Calculations on Tb2Mo3Si4 [P21/c] with DFT (r2SCAN) yield a states at the Fermi level per eV per atom of its element (Tb 5d) of 0.22, a states at the Fermi level per eV per atom of its element (Mo 4d) of 0.71 and a states at the Fermi level per eV per atom of its element (Si 3p) of 0.076.

Calculations on La<sub>4</sub>GaTeS<sub>2</sub> [P2/m] with r2SCAN+rVV10 yield a states at the Fermi level per eV per atom of its element (La 5d) of 0.66, a states at the Fermi level per eV per atom of its element (La 4f) of 0.13, a states at the Fermi level per eV per atom of its element (Ga 4s) of 0.003, a states at the Fermi level per eV per atom of its element (Ga 4p) of 0.66, a states at the Fermi level per eV per atom of its element (Te 5s) of 0.002 and a states at the Fermi level per eV per atom of its element (Te 5p) of 0.076.

With DFT (r2SCAN), we obtain for Y<sub>4</sub>Al<sub>5</sub>Si<sub>6</sub> [Cmc2<sub>1</sub>] a states at the Fermi level per eV per atom of its element (Y 4d) of 0.64, a states at the Fermi level per eV per atom of its element (Al 3p) of 0.20 and a states at the Fermi level per eV per atom of its element (Si 3p) of 0.18.

With DFT (r2SCAN), we obtain for YIrZn [P-62m] a states at the Fermi level per eV per atom of its element (Y 4d) of 0.52, a states at the Fermi level per eV per atom of its element (Ir 5d) of 0.32 and a states at the Fermi level per eV per atom of its element (Zn 3d) of 0.010.

Calculations on La2Ni4SnP3 [P-4m2] with DFT (r2SCAN) yield a states at the Fermi level per eV per atom of its element (La 5d) of 0.47, a states at the Fermi level per eV per atom of its element (La 4f) of 0.099, a states at the Fermi level per eV per atom of its element (Ni 3d) of 0.68, a states at the Fermi level per eV per atom of its element (Sn 5s) of 0.11, a states at the Fermi level per eV per atom of its element (Sn 5p) of 0.26 and a states at the Fermi level per eV per atom of its element (P 3p) of 0.37.

Calculations on YAuGa<sub>2</sub> [Cmcm] with DFT (r2SCAN) yield a states at the Fermi level per eV per atom of its element (Y 4d) of 0.58, a states at the Fermi level per eV per atom of its element (Au 5d) of 0.13, a states at the Fermi level per eV per atom of its element (Ga 4s) of 0.064 and a states at the Fermi level per eV per atom of its element (Ga 4p) of 0.23.

Calculations on Y<sub>2</sub>Pt<sub>4</sub>GeSi<sub>3</sub> [P-4m2] with DFT (r2SCAN) yield a states at the Fermi level per eV per atom of its element (Y 4d) of 0.65, a states at the Fermi level per eV per atom of its element (Pt 5d) of 0.31, a states at the Fermi level per eV per atom of its element (Ge 4s) of 0.037, a states at the Fermi level per eV per atom of its element (Ge 4p) of 0.20 and a states at the Fermi level per eV per atom of its element (Si 3p) of 0.36.

Calculations on Th2BeC2 [I4/mmm] with DFT (r2SCAN) yield a states at the Fermi level per eV per atom of its element (Th 6d) of 0.53, a states at the Fermi level per eV per atom of its element (Th 5f) of 0.31 and a states at the Fermi level per eV per atom of its element (C 2p) of 0.17.

Calculations on Ca<sub>2</sub>Zn<sub>3</sub>Ga<sub>5</sub> [P-4m2] with DFT (r2SCAN) yield a states at the Fermi level per eV per atom of its element (Ca 3d) of 0.31, a states at the Fermi level per eV per atom of its element (Zn 3d) of 0.010, a states at the Fermi level per eV per atom of its element (Ga 4s) of 0.041 and a states at the Fermi level per eV per atom of its element (Ga 4p) of 0.28.

With DFT (r2SCAN), we obtain for La<sub>5</sub>Au<sub>3</sub> [C2/m] a states at the Fermi level per eV per atom of its element (La 5d) of 1.20, a states at the Fermi level per eV per atom of its element (La 4f) of 0.14 and a states at the Fermi level per eV per atom of its element (Au 5d) of 0.081.

With DFT (r2SCAN), we obtain for SrCoPH [P4/nmm] a states at the Fermi level per eV per atom of its element (Sr 4d) of 0.14, a states at the Fermi level per eV per atom of its element (Co 3d) of 0.47, a states at the Fermi level per eV per atom of its element (P 3p) of 0.25 and a states at the Fermi level per eV per atom of its element (H 1s) of 0.009.

Calculations on LaRh<sub>2</sub>Ir [R-3m] with DFT (r2SCAN) yield a states at the Fermi level per eV per atom of its element (La 5d) of 0.30, a states at the Fermi level per eV per atom of its element (La 4f) of 0.062, a states at the Fermi level per eV per atom of its element (Rh 4d) of 0.84 and a states at the Fermi level per eV per atom of its element (Ir 5d) of 1.20.

With r2SCAN+U, we obtain for VSbO<sub>2</sub> [C2/m] a states at the Fermi level per eV per atom of its element (V 3d) of 0.60, a states at the Fermi level per eV per atom of its element (Sb 5s) of 0.059, a states at the Fermi level per eV per atom of its element (Sb 5p) of 0.32 and a states at the Fermi level per eV per atom of its element (O 2p) of 0.059.

With DFT (r2SCAN), we obtain for YCu2 [Imma] a states at the Fermi level per eV per atom of its element (Y 4d) of 1.04 and a states at the Fermi level per eV per atom of its element (Cu 3d) of 0.074.

With DFT (r2SCAN), we obtain for Sc<sub>3</sub>Ag<sub>4</sub>Sn<sub>4</sub> [Immm] a states at the Fermi level per eV per atom of its element (Sc 3d) of 0.57, a states at the Fermi level per eV per atom of its element (Ag 4d) of 0.041, a states at the Fermi level per eV per atom of its element (Sn 5s) of 0.016 and a states at the Fermi level per eV per atom of its element (Sn 5p) of 0.18.

With r2SCAN+U, we obtain for Sr<sub>3</sub>CoMn<sub>2</sub>O<sub>9</sub> [C2/m] a states at the Fermi level per eV per atom of its element (Sr 4d) of 0.028, a states at the Fermi level per eV per atom of its element (Co 3d) of 0.18, a states at the Fermi level per eV per atom of its element (Mn 3d) of 0.008 and a states at the Fermi level per eV per atom of its element (O 2p) of 0.38.

Calculations on La<sub>4</sub>Sb<sub>2</sub>AsS [P2/m] with r2SCAN+rVV10 yield a states at the Fermi level per eV per atom of its element (S 3p) of 0.037.

Calculations on Ba<sub>3</sub>Al<sub>4</sub> [Immm] with DFT (r2SCAN) yield a states at the Fermi level per eV per atom of its element (Ba 5d) of 0.66 and a states at the Fermi level per eV per atom of its element (Al 3p) of 0.70.

With DFT (r2SCAN), we obtain for Ti<sub>6</sub>IrN<sub>4</sub> [Cmcm] a states at the Fermi level per eV per atom of its element (Ti 3d) of 0.74, a states at the Fermi level per eV per atom of its element (Ir 5d) of 0.37 and a states at the Fermi level per eV per atom of its element (N 2p) of 0.086.

With DFT (r2SCAN), we obtain for AgGa<sub>3</sub>Al<sub>12</sub> [P4/mmm] a states at the Fermi level per eV per atom of its element (Ag 4d) of 0.067, a states at the Fermi level per eV per atom of its element (Ga 4s) of 0.087, a states at the Fermi level per eV per atom of its element (Ga 4p) of 0.29 and a states at the Fermi level per eV per atom of its element (Al 3p) of 0.26.

Calculations on Pd2RhSe4 [P-1] with DFT (r2SCAN) yield a states at the Fermi level per eV per atom of its element (Pd 4d) of 0.47, a states at the Fermi level per eV per atom of its element (Rh 4d) of 0.52 and a states at the Fermi level per eV per atom of its element (Se 4p) of 0.44.

Calculations on Ti6Co5 [Cmmm] with DFT (r2SCAN) yield a states at the Fermi level per eV per atom of its element (Ti 3d) of 0.84 and a states at the Fermi level per eV per atom of its element (Co 3d) of 0.29.

Calculations on La<sub>2</sub>Pd<sub>4</sub>CuP<sub>3</sub> [P-4m2] with DFT (r2SCAN) yield a states at the Fermi level per eV per atom of its element (La 5d) of 0.41, a states at the Fermi level per eV per atom of its element (La 4f) of 0.083, a states at the Fermi level per eV per atom of its element (Pd 4d) of 0.26, a states at the Fermi level per eV per atom of its element (Cu 3d) of 0.090 and a states at the Fermi level per eV per atom of its element (P 3p) of 0.35.

With DFT (r2SCAN), we obtain for Mo<sub>2</sub>Mn<sub>4</sub>Zn<sub>3</sub>C<sub>3</sub> [C2/c] a states at the Fermi level per eV per atom of its element (Mo 4d) of 0.28, a states at the Fermi level per eV per atom of its element (Mn 3d) of 0.19, a states at the Fermi level per eV per atom of its element (Zn 3d) of 0.004 and a states at the Fermi level per eV per atom of its element (C 2p) of 0.036.